1. tetragonal LiTl2InCl6 (#87): r2SCAN+rVV10 volume of the unit cell (20 atoms) 497.6 Å³
2. rhombohedral CdGaSbS (#160): hybrid DFT (HSE06) volume of the conventional unit cell (hexagonal axes, Z = 3) 327.3 Å³
3. rhombohedral YFeO3 (#167): r2SCAN+U conventional cell volume (hexagonal axes) 339.9 Å³, number of formula units Z 6, volume per atom 11.33 Å³
4. sarcopside-type Ni3(PO4)2 (#14): r2SCAN+U unit cell volume 277.7 Å³, number of formula units Z 2
5. orthorhombic NbRh (#51): DFT (r2SCAN) unit-cell volume 62.88 Å³, number of formula units Z 2, volume per atom 15.72 Å³
6. orthorhombic Ba3ZnAlSn2 (#44): PET-MAD-S 1.6 (machine-learned potential) unit cell volume 495.6 Å³, number of formula units Z 2
7. orthorhombic HfZr2TiSi4 (#25): DFT (PBEsol) volume of the unit cell (8 atoms) 134.2 Å³
8. orthorhombic CsB3O5 (#19): DFT (r2SCAN) unit cell volume 492.1 Å³, number of formula units Z 4
9. zinc-blende GaN (#216): DFT (PBEsol) cell volume V (8 atoms) 91.03 Å³
10. trigonal Y3Ta7O22 (#150): hybrid DFT (HSE06) unit cell volume (Z = 2) 835.2 Å³
11. tetragonal V4CrFe (#123): DFT (PBEsol) unit cell volume 72.03 Å³, number of atoms in the cell 6
12. hexagonal Ca3AsP2 (#189): DFT (r2SCAN) volume of the unit cell 298.8 Å³, number of atoms in the cell 12